Computed values

When rhombohedral Ni9Ca2Sr (R-3m, #166) is calculated with r²SCAN, the ΔE_hull is 26 meV atom⁻¹, the cohesive energy (E_coh) is 4.05 eV/atom, the N(EF) is 0.69 per eV per atom, the bare linear specific-heat coefficient γb is 19.6 mJ/(mol K²) and the mass per unit volume is 6.62 g/cm^3.
When tetragonal Zn4Ni15Sc (P4/mmm, #123) is calculated with r²SCAN, the ΔE_hull is 36 meV atom⁻¹, the cohesive energy (E_coh) is 4.14 eV/atom, the N(EF) is 0.65 per eV per atom, the bare linear specific-heat coefficient γb is 30.6 mJ/(mol K²) and the mass per unit volume is 8.72 g/cm^3.
We ran r²SCAN on rhombohedral Au2PdRhBa6 (R3, #146) and found that its ΔE_hull is 45 meV atom⁻¹, its cohesive energy (E_coh) is 3.34 eV/atom, its N(EF) is 0.70 per eV per atom, its bare linear specific-heat coefficient γb is 16.4 mJ/(mol K²), its mass per unit volume is 5.78 g/cm^3 and its energy of formation including the spin-orbit interaction is -0.474 eV/atom.
We ran r²SCAN on Au5Sn:Fe,Ga (10 Fe_Au per 20 Au sites, 2 Ga_Sn per 4 Sn sites) (remark: it fails the test of stability) and found that its relative formation volume ΔVf/V_elements is -1.61 %, its enthalpy of formation is 0.0638 eV/atom and its energy relative to competing phases is 0.1381 eV/atom.
When orthorhombic TaSc5 (Amm2, #38) is calculated with r²SCAN, the ΔE_hull is 108 meV atom⁻¹, the cohesive energy (E_coh) is 4.58 eV/atom, the N(EF) is 0.99 per eV per atom, the bare linear specific-heat coefficient γb is 13.98 mJ/(mol K²), the mass per unit volume is 4.87 g/cm^3 and the energy of formation including the spin-orbit interaction is 0.104 eV/atom.
When tetragonal Al5Ni2Zr (I4/mmm, #139) is calculated with PBEsol+DMFT, the γel is 5.984 mJ/(mol K²).
When Ba2Sr2Cu3CoO12 (Pm) is calculated with r²SCAN, the ΔE_hull is 156 meV atom⁻¹, the cohesive energy (E_coh) is 4.51 eV/atom, the N(EF) is 0.49 per eV per atom, the bare linear specific-heat coefficient γb is 23.2 mJ/(mol K²) and the mass per unit volume is 6.30 g/cm^3.
When tetragonal InRuSc2 (P4/mmm, #123) (at 6 GPa) is calculated with PBEsol+DMFT, the γel is 3.120 mJ/(mol K²).
We ran r²SCAN on YSnS (P4/nmm) and found that its ΔE_hull is 79 meV atom⁻¹, its cohesive energy (E_coh) is 4.92 eV/atom, its N(EF) is 0.36 per eV per atom, its bare linear specific-heat coefficient γb is 2.55 mJ/(mol K²), its mass per unit volume is 5.57 g/cm^3 and its energy of formation including the spin-orbit interaction is -1.477 eV/atom.
When chalcopyrite AlCuSe2 is calculated with PET-OMAD-S (machine-learned potential), the average linear thermal expansion coefficient at 300 K is 6.837 ppm/°C, the Grüneisen parameter at 300 K is 0.802, the Cp at 300 K is 92.48 J/(mol K) and the entropy S at T = 298.15 K is 136.96 J/(mol K).
When orthorhombic NiCo14Fe (Amm2, #38) is calculated with r²SCAN, the ΔE_hull is 39 meV atom⁻¹, the cohesive energy (E_coh) is 4.71 eV/atom, the N(EF) is 0.59 per eV per atom, the bare linear specific-heat coefficient γb is 22.2 mJ/(mol K²) and the mass per unit volume is 9.05 g/cm^3.
When ZrOTe (P4/nmm) is calculated with r2SCAN+rVV10, the isochoric molar heat capacity at 50 K is 18.3 J/(mol K), the isochoric molar heat capacity at 100 K is 37.5 J/(mol K), the isochoric molar heat capacity at 200 K is 56.4 J/(mol K), the isochoric molar heat capacity at 298 K is 64.8 J/(mol K), the isochoric molar heat capacity at 600 K is 72.0 J/(mol K) and the isochoric molar heat capacity at 1000 K is 73.8 J/(mol K).